Simulation summary

Task: estimate the r2SCAN result for Ba4MgGe2N6 [Fddd].
Answer: electric field gradient V_zz at Mg 4.76 ×10²¹ V/m², η of the EFG at Mg 0.09, Mg quadrupolar coupling constant C_Q (absolute value) 22.9 MHz, frequency of the uppermost Mg NQR line 6.86 MHz, electric field gradient V_zz at Ge 7.97 ×10²¹ V/m² and η of the EFG at Ge 0.43

Q: What does HSE06 give for Si on Ge's site in amorphous GeO2 (mean over sites) (remark: this method missed its lab check; a learned potential made the glass; only 2 of 6 sites gave a value)?
A: The vertical charge transition level above the VBM, charge +1 to 0 is 1.62 eV and the E_C − E_t, vertical transition +1 → 0 is 3.66 eV.

Q: What does HSE06 give for Ba2CoNpO6 [Fm-3m]?
A: The theoretical E_g (direct) is 3.33 eV.

Task: estimate the HSE06 result for Mo6Al7 [R-3m] (+2% uniaxial strain along [0001], other dimensions held).
Answer: theoretical band-gap energy 0.00 eV